Calculated properties

Q: What does phonons alone in r²SCAN, at 300 K give for Sc₅Si₃ (P6₃/mcm, no. 193)?
A: The electronic mean free path ℓ at T = 300 K calculated with r²SCAN is 3.6 nm.

Q: What does PET-MAD-S 1.6 (machine-learned potential) give for ScAsS₂ (P1, no. 1)?
A: The cell volume per atom is 24.0 Å³/atom.

Q: What does the Bethe-Salpeter equation (on r²SCAN's bands, from HSE06's gap) give for CaTh₂N₃F (R3̄m, no. 166) (gap: HSE06)?
A: The excitation energy of the lowest bright exciton (using the HSE06 band gap) is 2.81 eV.

Q: What does MS-PBEl give for SrIn₄Ge₃ (P4/mmm, no. 123)?
A: The electronic density of states near the Fermi level (within about 0.2 eV) is 0.453 states/eV per atom.